compound	symmetry	functional	result
Ta$_{6}$Nb$_{3}$Te$_{2}$S$_{3}$	P2$_{1}$/m	r²SCAN	Fermi-level DOS projected onto Ta 5d orbitals (per eV per Ta atom) 0.52; Fermi-level DOS projected onto Nb 4d orbitals (per eV per Nb atom) 0.75; Fermi-level DOS projected onto Te 5s orbitals (per eV per Te atom) 0.011; Fermi-level DOS projected onto Te 5p orbitals (per eV per Te atom) 0.17; Fermi-level DOS projected onto S 3p orbitals (per eV per S atom) 0.080
In-Ga-Bi compound In$_{8}$Ga$_{2}$Bi	C2/m	r²SCAN	Fermi-level DOS projected onto In 5s orbitals (per eV per In atom) 0.13; Fermi-level DOS projected onto In 5p orbitals (per eV per In atom) 0.30; Fermi-level DOS projected onto Ga 4s orbitals (per eV per Ga atom) 0.11; Fermi-level DOS projected onto Ga 4p orbitals (per eV per Ga atom) 0.30; Fermi-level DOS projected onto Bi 6s orbitals (per eV per Bi atom) 0.039; Fermi-level DOS projected onto Bi 6p orbitals (per eV per Bi atom) 0.61
lanthanum scandium indium oxide La$_{2}$ScInO	P4/mmm	r²SCAN	Fermi-level DOS projected onto La 5d orbitals (per eV per La atom) 0.93; Fermi-level DOS projected onto La 4f orbitals (per eV per La atom) 0.12; Fermi-level DOS projected onto Sc 3d orbitals (per eV per Sc atom) 1.19; Fermi-level DOS projected onto In 5s orbitals (per eV per In atom) 0.014; Fermi-level DOS projected onto In 5p orbitals (per eV per In atom) 0.30; Fermi-level DOS projected onto O 2p orbitals (per eV per O atom) 0.035
calcium gold germanide CaAu$_{11}$Ge	C2/m	r²SCAN	Fermi-level DOS projected onto Ca 3d orbitals (per eV per Ca atom) 0.25; Fermi-level DOS projected onto Au 5d orbitals (per eV per Au atom) 0.086; Fermi-level DOS projected onto Ge 4s orbitals (per eV per Ge atom) 0.094; Fermi-level DOS projected onto Ge 4p orbitals (per eV per Ge atom) 0.50